Compound	Space group	System	Theory	Remark	Result
Zr$_{8}$C$_{3}$N$_{3}$S$_{2}$	P$\bar{3}$m1, no. 164	-	r²SCAN	-	absorption of a small sphere in water (400 to 700 nm) 24 μm²/μm³; absorption of a small sphere in water (700 to 1350 nm) 4.4 μm²/μm³
Sc4Mg	I4/m	-	r²SCAN	-	reflectance (450 nm) 47 %; reflectance (550 nm) 49 %; reflectance (633 nm) 54 %; reflectance (650 nm) 56 %
Hf–Si–O glass (16.7 at.% Hf, 16.7 at.% Si and 66.7 at.% O)	-	Zr-on-Si substitution	HSE06	this method missed its lab check; a learned potential made the glass	standard deviation over sites of the vertical level above valence band (charge +1 to 0) 0.47 eV
Y$_{3}$Si$_{6}$N$_{11}$	P4bm, no. 100	-	GW (G0W0@r2SCAN)	-	calculated band gap 4.80 eV
Fm-3m Ag(111) on P-421c Pd4S(110), fit 3	-	-	r2SCAN+rVV10	-	work of separation 2.73 J/m²; shortest distance across 2.61 Å; contact potential -0.171 eV
Pd$_{4}$CuAl$_{5}$	P4/mmm, no. 123	-	r²SCAN	-	bulk modulus 164 GPa
Nb$_{2}$TaVGe$_{2}$	Immm, no. 71	-	r²SCAN	-	density of states within about 0.2 eV of the Fermi level 0.570 states/eV per atom
perovskite CuSeO$_{3}$	Pnma, no. 62	at T = 600 K	r²SCAN	-	lattice thermal conductivity 2.7 W/(m K); isotopically pure lattice thermal conductivity 2.7 W/(m K); lattice thermal conductivity in 100 nm grains 2.3 W/(m K); lattice thermal diffusivity 0.82 mm²/s; isochoric heat capacity 3.26 MJ/(m³ K); heat capacity weighted anharmonic linewidth percent of frequency 4.6
BaPbSO$_{6}$	P312, no. 149	-	MACE-MPA-0+D3(BJ) (machine-learned potential)	-	lowest optical phonon at the zone centre (negative if imaginary) 53.59 cm⁻¹
Ti2Mo2CN	Imm2	-4.5% biaxial strain in the (100) plane	PET-MAD-S 1.6 (machine-learned potential)	-	volume 11.7 Å³/atom
Fe$_{11}$Ti$_{5}$O$_{24}$	P1, no. 1	-	r2SCAN+U	-	net moment 0.50 μB/atom
Na$_{2}$MgS$_{2}$	Ibam, no. 72	-	r²SCAN	-	energy above hull 27 meV/atom; cohesive energy 3.37 eV/atom; density 1.99 g/cm³
VFe$_{4}$Sn	F$\bar{4}$3m, no. 216	-	r²SCAN	-	states at the Fermi level 0.53 per eV per atom
Cs2HgSiSe4	I-42m	-	BLYP	-	volume 36.3 Å³/atom
KNaHfS$_{3}$	C2/m, no. 12	-	r²SCAN	-	distance to the next valence band 0.00 eV
KNaVO$_{3}$	C2/c, no. 15	-	HSE06	-	sizes of the largest moments within atomic spheres (V) 0.73 μB
Zr$_{2}$NbB$_{4}$	Immm, no. 71	cell parameters taken from Ti$_{2}$NbB$_{4}$	PBEsol	-	calculated band gap 0.00 eV
TaCoIrPt	Pmmm, no. 47	-	r²SCAN	-	mean Bader basin volume (Ta) 11.8 Å³; mean Bader basin volume (Co) 10.8 Å³; mean Bader basin volume (Ir) 17.3 Å³; mean Bader basin volume (Pt) 17.4 Å³
MgGa2SnN4	Pmn21	carriers: electrons	a thermal average over PBEsol's bands (fitted to HSE06's)	-	electrons' conductivity mass on HSE06's bands 0.203 mₑ
Ba$_{8}$SrCa$_{3}$W$_{4}$O$_{24}$	P$\bar{1}$, no. 2	-	r²SCAN	-	density 6.68 g/cm³
Mn$_{4}$GaAlN$_{2}$	P$\bar{6}$m2, no. 187	cell parameters taken from Ti$_{4}$GaAlN$_{2}$	PBEsol+DMFT	-	largest lasting moment of a d shell in the paramagnet 3.043 μB; largest instantaneous moment of a d shell 3.372 μB
CsSCN	Pnma, no. 62	-	r2SCAN+rVV10	-	mean Bader charge (Cs) 0.87 e; mean Bader charge (C) 0.48 e; mean Bader charge (N) -1.43 e; mean Bader charge (S) 0.09 e
CaYAgSe$_{3}$	C2/m, no. 12	-	r²SCAN	-	electron mass (along c) 0.32 m_e; electron mass (along b) 0.33 m_e; electron mass (normal to the bc plane) 1.1 m_e
Ba2ZnHfSe5	Cmc21	-	r2SCAN+rVV10	-	bulk modulus 45 GPa
TaNbMoMn	F$\bar{4}$3m, no. 216	neutral vacancy on the Mn sublattice, vs. pure elements, 32 atoms/cell	HSE06	doubtful: it includes the strain energy of another functional's geometry	defect formation energy 1.25 eV
SrCaAg2I6	R-3	-	r2SCAN+rVV10	-	quadrupole coupling size (I) 360 MHz; highest NQR line (I) 98.8 MHz
Cu4MgNb2Te8	P-4m2	-	r²SCAN	-	calculated band gap 0.90 eV
MgMnCu$_{4}$Zn$_{2}$	P4/mmm, no. 123	-	r²SCAN	-	bulk modulus 111 GPa
P3$_{1}$21 GaAsO$_{4}$(01$\bar{1}$2)/Pca2$_{1}$ HfO$_{2}$(110) heterostructure	-	-	r2SCAN+rVV10 with HSE06 band edges	-	valence offset (film less substrate) -1.09 eV; conduction offset (film less substrate) -1.82 eV
La$_{3}$PS$_{2}$	Immm, no. 71	-	r2SCAN+rVV10	-	energy of formation -2.30 eV/atom
SrPdF4	I4/mcm	-	r²SCAN	-	bulk over shear modulus 3.04; longitudinal sound speed 4.61 km/s; transverse sound speed 2.21 km/s; mean sound speed 2.48 km/s; Debye temperature 299 K; minimum lattice thermal conductivity 0.82 W/(m K)
LiCaN	Pnma, no. 62	-	r2SCAN shifted to the HSE06 gap	-	refractive index at long wavelengths 2.25; electronic permittivity 5.08; refractive index at 589 nm 2.43; birefringence at long wavelengths 0.101; birefringence at 589 nm 0.103; onset of direct absorption at 1 per μm 2.81 eV